DFT results

[r²SCAN] CaNiAgGe2 in I-4m2, No. 119: average Ca Bader charge = 1.42 e, average Ni Bader charge = -0.21 e, average Ag Bader charge = -0.37 e, average Ge Bader charge = -0.42 e
[r²SCAN] PbPa2F11 in Ibam, No. 72: average Pb Bader charge = 1.71 e, average Pa Bader charge = 3.15 e, average F Bader charge = -0.73 e
[r²SCAN] Ni2RhS4 in P-1, No. 2: average Ni Bader charge = 0.66 e, average Rh Bader charge = 0.58 e, average S Bader charge = -0.48 e
[r²SCAN] Sc2Zn16Si in R3m, No. 160: average Sc Bader charge = 1.52 e, average Zn Bader charge = -0.15 e, average Si Bader charge = -0.59 e
[r²SCAN+rVV10] CsLuAgTe3 in Cmcm, No. 63: average Cs Bader charge = 0.77 e, average Ag Bader charge = 0.01 e, average Lu Bader charge = 1.78 e, average Te Bader charge = -0.86 e
[r²SCAN] MnNiPtIn in F-43m, No. 216: average Mn Bader charge = 0.85 e, average Ni Bader charge = -0.21 e, average Pt Bader charge = -1.30 e, average In Bader charge = 0.65 e
[r²SCAN+U] NaSrTiF6 in P212121: average Na Bader charge = 0.91 e, average Sr Bader charge = 1.75 e, average Ti Bader charge = 2.20 e, average F Bader charge = -0.81 e
[r²SCAN+U] Cs2UW3O12 in P2/m: average Cs Bader charge = 0.92 e, average U Bader charge = 2.86 e, average W Bader charge = 3.17 e, average O Bader charge = -1.18 e
[r²SCAN] Sc6InAs2Se3 in C2/m, No. 12: average Sc Bader charge = 1.60 e, average In Bader charge = -1.58 e, average As Bader charge = -1.82 e, average Se Bader charge = -1.47 e
[r²SCAN] Ni3Zn2 in Fdd2, No. 43: average Ni Bader charge = -0.17 e, average Zn Bader charge = 0.25 e
[r²SCAN] Nb2Ir9Cu in P4/mmm, No. 123: average Nb Bader charge = 1.68 e, average Ir Bader charge = -0.42 e, average Cu Bader charge = 0.41 e
[r²SCAN] Ta6MoFe5 in Cmmm, No. 65: average Ta Bader charge = 0.77 e, average Mo Bader charge = -0.76 e, average Fe Bader charge = -0.78 e